Calculations on Ti3Mg5 (space group Pmmm, No. 47) (in the Ti3In5 lattice) with TM yield a net spin moment of 0.35 Bohr magnetons per atom. Calculations on Ca2Fe2O5 (space group Pnma) with r2SCANh yield an isotropic modulus of rigidity of 62.6 GPa, a polycrystalline elastic modulus E of 164 GPa, an orientation-averaged Poisson's ratio of 0.308, an elastic stiffness coefficient c11 of 219 GPa, an elastic stiffness coefficient c12 of 97.0 GPa and an elastic stiffness coefficient c13 of 97.0 GPa. With r2SCAN, we obtain for a La7GdO12(011) slab (space group I2_12_12_1, No. 24) (outermost layer Gd, subsurface 3 O, from the bulk band edges) a VBM depth below vacuum of 4.64 eV. With r2SCAN, we obtain for ZnGaAlSe4 (space group I-4, No. 82) an elastic constant C11 of 65.1 GPa, an elastic constant C12 of 30.5 GPa, an elastic constant C13 of 34.8 GPa, an elastic constant C33 of 70.8 GPa, an elastic constant C44 of 38.2 GPa and an elastic constant C66 of 36.9 GPa. With PBEsol, we obtain for Ta3W3Au2 (space group R32, No. 155) (SL with (m, n) = (1, 1)) a K0 of 250 GPa. With r2SCAN, we obtain for Y(SeO3)Cl (space group Pnma) a nearest-neighbour bond length d(Se–O) of 1.67 Å, a nearest-neighbour bond length d(Y–O) of 2.20 Å and a nearest-neighbour bond length d(Y–Cl) of 2.73 Å. Calculations on electrons as charge carriers in HoAgPb (space group P6_3mc, No. 186) with r2SCAN+SOC (remark: The undoped crystal's own electrons and holes change the coefficient by 10 μV/K or more up to 10²¹ per cm³ at 300 K, up to 10²¹ at 600 K and up to 10²¹ at 900 K, and the second set's often at heavier doping and lower temperature too. Those values hang on the overlap, and on giving electrons and holes the same relaxation time. r2SCAN can close a real gap) yield a thermoelectric power (TEP) at 900 K with doping of 1e+18 per cubic centimetre of -34 μV K⁻¹, a thermoelectric power (TEP) at 900 K with doping of 1e+19 per cubic centimetre of -34 μV K⁻¹, a thermoelectric power (TEP) at 900 K with doping of 1e+20 per cubic centimetre of -36 μV K⁻¹ and a thermoelectric power (TEP) at 900 K with doping of 1e+21 per cubic centimetre of -42 μV K⁻¹. Calculations on the point defect V_{Sb} in ullmannite-type IrSbSe (in the growth regime where the defect forms most readily) with r2SCAN with HSE06 band edges (remark: further charges may be stable) yield a defect formation energy at the valence band maximum (q = +2) of 2.78 eV, a defect formation energy at the valence band maximum (q = +1) of 2.94 eV, a defect formation energy at the valence band maximum (q = 0) of 3.67 eV, a defect formation energy at the valence band maximum (q = -1) of 4.71 eV, a defect formation energy at the valence band maximum (q = -2) of 5.97 eV and a defect formation energy at the valence band maximum (q = -3) of 8.46 eV.